First-principles data

Formula  Symmetry  System  Functional  E(+1/-1) - E_VBM [eV]  E_CBM - E(+1/-1) [eV]
CsSbPo2  P21/c  cesium monovacancy (V_Cs)  r2SCAN+rVV10 with HSE06 band edges  0.37  0.38